Computed values

Hf$_{6}$IrIn$_{2}$ (#189) by r²SCAN -> enthalpy of formation -0.41 eV atom⁻¹
CsUZrTe$_{5}$ (#51) by r2SCAN+rVV10 -> enthalpy of formation -1.08 eV atom⁻¹
LaIn$_{3}$O$_{6}$ (#206) by r²SCAN -> enthalpy of formation -2.21 eV atom⁻¹
TiTa3Nb2C6 (P3m1) by r²SCAN -> enthalpy of formation -0.79 eV atom⁻¹
CaInNO (#29) by HSE -> enthalpy of formation -1.35 eV atom⁻¹
MgLaZnIn$_{2}$ (#119) by PET-MAD-S 1.6 (machine-learned potential) -> enthalpy of formation -0.43 eV atom⁻¹
copper(I) orthovanadate (Cu$_{3}$VO$_{4}$) (#121) by r²SCAN -> enthalpy of formation -1.34 eV atom⁻¹
Zr$_{4}$Ir$_{7}$Ge$_{6}$ (#229) by r²SCAN -> enthalpy of formation -0.84 eV atom⁻¹